Computed values

r²SCAN run on tetragonal Ge3 Ni4 Ru1 Y2 in P-4m2 finished: single-crystal elastic constant C11 = 211 GPa, single-crystal elastic constant C12 = 83.6 GPa, single-crystal elastic constant C13 = 123 GPa, single-crystal elastic constant C33 = 200 GPa, single-crystal elastic constant C44 = 62.3 GPa, single-crystal elastic constant C66 = 50.1 GPa
r2SCAN+rVV10 run on tetragonal Ga1 In1 Mg1 Se4 in I-4 finished: energy above the convex hull = 7 meV per atom, atomisation energy per atom = 3.53 eV per atom, D_calc = 4.62 g cm⁻³
r2SCAN+rVV10 run on CdTe (110)/ZnSe (110) interface finished: work per unit area to separate the interface into two free surfaces = 0.148 J/m², shortest nearest-neighbour distance across the interface = 2.73 angstrom, interfacial dipole = -0.256 eV
HSE06 run on zircon (ZrSiO4), Y at the Zr position next to F at the O position (YZr–FO) (remark: the host may rearrange around F_O–Y_Zr(-2)) finished: metastable transition level ε(-1/-2) measured from the VBM = 5.43 eV, metastable transition level ε(-1/-2) measured down from the CBM = 1.02 eV
r²SCAN run on triclinic Na2 Nb1 S3 in P-1 finished: energy above the convex hull = 40 meV per atom, atomisation energy per atom = 4.23 eV per atom, D_calc = 3.29 g cm⁻³
r²SCAN run on tetragonal Al4 In1 Ni15 in P4/mmm finished: resistivity–mean free path product along the worst axis = 17.3 ×10⁻¹⁶ Ω m², current spin polarization = 14 %
r²SCAN run on BaAgZnF7 in P21/c finished: Pugh's ratio B/G = 2.44, compressional wave velocity = 4.15 km/s, shear-wave speed cs = 2.14 km/s, average speed of sound = 2.39 km/s, ΘD = 297 K, minimum lattice thermal conductivity κ_min = 0.81 W m⁻¹ K⁻¹
r²SCAN run on triclinic Ag1 Al1 O8 Si3 in P-1 finished: electron Fröhlich parameter αe = 3.06, polaron binding energy for electrons = 163 meV, electron polaron effective mass = 1.0 m_e, hole–LO-phonon Fröhlich coupling αh = 16.4, effective longitudinal optical phonon frequency = 51 meV
r²SCAN run on monoclinic B2 Eu1 Ga2 O7 in C2 finished: resistivity–mean free path product along the worst axis = 607 ×10⁻¹⁶ Ω m², current spin polarization = 1 %
LDA run on TiIrCo2 in P4/mmm finished: electronic DOS in a window of about ±0.4 eV centered on the Fermi energy = 1.232 states/eV per atom
r2SCAN+rVV10 with HSE06 band edges run on orthorhombic As1 Ge1 Se1 in Pnna, S at the Se position (SSe), in the growth that favours it most (remark: further charges may be stable) finished: formation energy at the VBM for charge state 0 = 0.00 eV
r²SCAN run on tetragonal Ba1 Ga2 Ru1 Zn1 in P4/mmm finished: Re εr at 633 nm wavelength = 14, imaginary part of the relative permittivity at 633 nm = 11